Calculated properties

| Formula | Symmetry | Case | Method | Remark | Highest-frequency Γ mode without LO–TO splitting [1/cm] |
|---|---|---|---|---|---|
| HfZrTiS6 | P3m1, #156 | - | r²SCAN+D3(BJ) | without LO-TO splitting | 369 |
| Zn3Zr2TiN6 | C2/m, #12 | - | DFT (r2SCAN) | without LO-TO splitting | 697 |
| In2B4As3Bi3 | P3m1 | - | PET-OMAD-S (machine-learned potential) | without LO-TO splitting | 619 |
| B2PAs | P-4m2, #115 | - | DFT (PBEsol) | without LO-TO splitting | 756 |
| Li5Pd | P-62m, #189 | on the lattice of Mg5Pd | DFT (PBEsol) | without LO-TO splitting | 374 |
| Pt8Al | I4/mmm, #139 | - | MEAM (force field) | without LO-TO splitting | 310 |
| β-caesium sulphate | - | - | DFT (r2SCAN) | without LO-TO splitting | 1134 |
| CsHSe | P21/m, #11 | - | DFT (PBEsol) | without LO-TO splitting | 2290 |
| Ca2Li5Al2 | P4/mmm | - | PET-OMAD-S (machine-learned potential) | without LO-TO splitting | 415 |
| carbon ditelluride (CTe2) | Pa-3, #205 | - | rev-vdW-DF2 | doubtful: the differences between the cells may be largely numerical noise or rounding; without LO-TO splitting | 1160 |
| magnesium cobalt sulfide (MgCo2S4) | Fd-3m, #227 | - | DFT (r2SCAN) | without LO-TO splitting | 418 |
| D022 VAl3 | I4/mmm | - | HISS | without LO-TO splitting | 410 |